First-principles data

[r²SCAN] Mg2ZnO3 (Immm): high-frequency dielectric constant ε∞ (r2SCAN) = 3.51
[r²SCAN] Rb2PbSn (C2/c, no. 15): high-frequency dielectric constant ε∞ (r2SCAN) = 7.48
[r²SCAN] Li2In2GeS6 (Cc, no. 9): high-frequency dielectric constant ε∞ (r2SCAN) = 4.91
[r²SCAN] Na3La9O3(BO3)8 (P-62m, no. 189): high-frequency dielectric constant ε∞ (r2SCAN) = 3.55
[r²SCAN] Sc4Al2O9 (P21/c, no. 14): high-frequency dielectric constant ε∞ (r2SCAN) = 3.85
[r²SCAN] Na3SbO4 (P2/c): high-frequency dielectric constant ε∞ (r2SCAN) = 3.01